Simulation summary

Within PBE+D3(BJ), Mo3WS8 in Cm (-1% uniaxial strain along [010]) is found to have a longest W–X distance (X = first-shell neighbor) of 2.403 Å and a mean ε_trans of 0.214 %.